MgSnO2(OH)2 [P21]; r2SCAN+rVV10; unit cell volume (Z = 2): 141.9 Å³
Ti2CSi [Pmmn]; PET-MAD-S 1.6 (machine-learned potential); unit cell volume: 105.4 Å³; number of atoms in the cell: 8
Sc4SbTeS3 [Cm]; PET-OMat-S (machine-learned potential); unit cell volume (18 atoms): 413.8 Å³
Co3Pd2Ge3 [P3m1]; DFT (PBEsol); unit cell volume (8 atoms): 105.7 Å³
Bi3(TeO6)(BO3) [P63]; RPBE; unit cell volume: 430.4 Å³; number of atoms in the cell: 28
SbNbCl8 [C2/m]; vdW-DF-cx; unit cell volume (Z = 2): 539.0 Å³
AuGaSe2 [R-3m]; hybrid DFT (HSE06); unit cell volume (hexagonal axes, 12 atoms): 286.4 Å³
PbScAlSnO6 [R3]; DFT-LDA; unit cell volume (hexagonal axes, 30 atoms): 346.9 Å³